DFT results

| Compound | Symmetry | Method | Result |
|---|---|---|---|
| TiVS2Se2 | P3m1, no. 156 | PBE+D3(BJ) | cell volume 224.7 Å³; number of atoms in the cell 12; volume per atom 18.72 Å³ |
| Cd2SSe | I-42d, no. 122 | r²SCAN+D4 | cell volume V 427.9 Å³; number of formula units Z 4; volume per atom 26.74 Å³ |
| Cm3NbO7 | Cmcm | r2SCAN | cell volume (44 atoms) 627.4 Å³ |
| CaNi2P2 | I4/mmm | PBE | volume of the conventional unit cell 144.0 Å³; number of atoms in the cell 10 |
| Ti2CoGa2 | I4_1/amd, no. 141 | r2SCAN | unit cell volume 301.4 Å³; number of atoms in the cell 20 |
| wurtzite GaN | P63mc | WC | cell volume 45.74 Å³; number of atoms in the cell 4 |
| BeAl3ThO3(BO3)3 | R32, no. 155 | r2SCAN | unit cell volume (hexagonal axes, Z = 3) 561.6 Å³; volume per atom 9.360 Å³ |
| ScZn5 | F-43m, no. 216 | PBEsol | unit cell volume (Z = 4) 369.4 Å³ |
| pyrite-type RuS2 | - | PET-OMat-S (machine-learned potential) | unit cell volume (12 atoms) 180.4 Å³ |
| rock-salt GaAs | - | PBEsol | conventional cell volume (Z = 4) 149.3 Å³ |
| Zr2TiNiPd3As4 | Pm, no. 6 | r2SCAN | conventional cell volume 190.2 Å³; number of atoms in the cell 11 |
| SrMg2Ag | Cmcm, no. 63 | r2SCAN | unit-cell volume (Z = 4) 433.1 Å³; volume per atom 27.07 Å³ |
| ordered Hf0.5Zr0.5O2 | Pc, no. 7 | r2SCAN | volume of the unit cell (12 atoms) 140.0 Å³; volume per atom 11.67 Å³ |
| rock-salt YAs | Fm-3m, no. 225 | PBEsol | volume of the unit cell (Z = 4) 190.1 Å³; volume per atom 23.77 Å³ |
| MnCr2S4 | C2/m, no. 12 | CHGNet 0.3.0 (machine-learned potential) | volume of the conventional unit cell 246.7 Å³; number of formula units Z 2; volume per atom 17.62 Å³ |
| ZnAlInO4 | Imma, no. 74 | r²SCAN+D4 | unit cell volume (Z = 4) 307.3 Å³; volume per atom 10.98 Å³ |